Ti$_{3}$RuCoCu (space group #139), I4/mmm order with 100% unlike pairs; MS-PBEl (remark: doubtful: it includes the strain energy of another functional's geometry); energy relative to the P4mm ordering: -21.04 meV/atom